ordered SrAgAs0.5P0.5 (P-6m2) / HSE06 hybrid DFT / computed smallest direct gap: 0.60 eV / computed band gap in the presence of spin-orbit coupling: 0.57 eV
RbCdSbBr6 (P312), 121Sb Mössbauer resonance / r2SCAN+rVV10 / isomer shift (IS) at the Sb site relative to InSb: -9.91 mm/s / e²qQ for Sb: 0.13 mm/s / electric field gradient Vzz at Sb: -0.30 ×10²¹ V/m² / EFG asymmetry parameter η at the Sb site: 0.00
K2SrMnV2O8 (P-3m1) / PET-OMat-S (machine-learned potential) / atomic volume: 15.0 Å3/atom
Eu2AsI (R-3m) / r2SCAN meta-GGA (remark: without scattering by electrons or spins) / lattice thermal conductivity along the a axis at 300 K from the Boltzmann transport equation with r2SCAN: 3.80 W m⁻¹ K⁻¹ / κL along b at 300 K (r2SCAN, phonon BTE): 3.80 W m⁻¹ K⁻¹ / r2SCAN BTE lattice thermal conductivity along c at 300 K: 1.94 W m⁻¹ K⁻¹ / mean κ_lat at 300 K with no phonon–isotope scattering (r2SCAN phonon BTE): 3.19 W m⁻¹ K⁻¹ / κL along the highest-κ direction at 300 K (r2SCAN, BTE): 3.80 W m⁻¹ K⁻¹